Simulation summary

[r2SCAN-L] SrNi2Si2N in I4/mmm: unit cell volume = 174.9 Å³, number of formula units Z = 2
[r2SCAN] Zr4BN3 in Pm-3m: unit cell volume (Z = 1) = 101.0 Å³
[PBE] BaCN₂ in R3̄m: unit cell volume (hexagonal axes) = 248.8 Å³, number of atoms in the cell = 12
[PET-OMAD-S (machine-learned potential)] CsMgCl₃ in P6₃/mmc: unit cell volume (10 atoms) = 276.1 Å³
[HSE06] ZnVO₃ in P1̄: unit cell volume = 215.2 Å³, number of formula units Z = 4, volume per atom = 10.76 Å³
[PBEsol] K₂MoCl₆ in Fm3̄m: unit cell volume = 920.7 Å³, number of formula units Z = 4
[LDA] SrCaSe₄ in P2/c (remark: doubtful: this method may have relaxed the cell to another structure than the given one): unit cell volume = 317.5 Å³, number of formula units Z = 2
[r2SCAN] Y₇Cr₈O₂₄ in Cm: unit cell volume (78 atoms) = 852.5 Å³
[r2SCAN] CuZn2GaTe4 in I-4: unit cell volume = 446.9 Å³, number of formula units Z = 2
[r2SCAN] Ag₇MgAl₇RuF₃₂ in P1: unit cell volume = 589.9 Å³, number of atoms in the cell = 48
[PBEsol] BaMoH₆ in R3̄m: unit cell volume (hexagonal axes) = 252.5 Å³, number of atoms in the cell = 24
[PET-OMat-S (machine-learned potential)] FeCo₂Ni₄ in R3̄m: unit cell volume (hexagonal axes) = 229.0 Å³, number of formula units Z = 3
[SevenNet-0 (machine-learned potential)] NaBaNb₂O₆ in P4/mmm: unit cell volume (Z = 1) = 136.2 Å³, volume per atom = 13.62 Å³
[r2SCAN] Na2HAt in P4/nmm: unit cell volume = 199.9 Å³, number of formula units Z = 2
[r2SCAN-L] antiperovskite Na₃TeH: unit cell volume = 102.6 Å³, number of formula units Z = 1
[MACE-MPA-0 (machine-learned potential)] NaLiNb₂O₆ in R32: unit cell volume (hexagonal axes, 30 atoms) = 353.8 Å³